TaFeNi2 (P4/mmm)
functional: DFT-r2SCAN
C_abs/V of a small sphere in water (400–700 nm): 8.5 μm²/μm³
C_abs/V of a small sphere in water (700–1350 nm): 3.2 μm²/μm³